{"formula": "RhZr", "sg": "Pm-3m", "xc": "HSE12s", "unit-cell volume (2 atoms) [Å³]": 34.81, "volume per atom [Å³]": 17.41}
{"formula": "LuPaO4", "sg": "C2/m", "xc": "r²SCAN", "unit-cell volume (Z = 4) [Å³]": 303.1}
{"formula": "tetragonal Sr2ZrTiN4", "sg": "P4mm", "xc": "HSE", "unit-cell volume [Å³]": 125.0, "number of formula units Z": 1}
{"formula": "CaGeN2", "sg": "Pna21", "xc": "r²SCAN", "unit-cell volume (Z = 4) [Å³]": 217.0}
{"formula": "orthorhombic CsSm2Ag3Te5", "sg": "Cmcm", "xc": "r2SCAN+rVV10", "unit-cell volume [Å³]": 1382, "number of atoms in the cell": 44}
{"formula": "tetragonal MnCoPd3Cu3", "sg": "P-4m2", "xc": "SevenNet-l3i5 (machine-learned potential)", "unit-cell volume (8 atoms) [Å³]": 107.8, "volume per atom [Å³]": 13.48}
{"formula": "alpha-ThSi2-type LaGe2", "xc": "r²SCAN", "unit-cell volume [Å³]": 289.6, "number of formula units Z": 4}
{"formula": "orthorhombic VWO5", "sg": "Amm2", "xc": "MACE-MPA-0 (machine-learned potential)", "unit-cell volume (Z = 2) [Å³]": 187.0}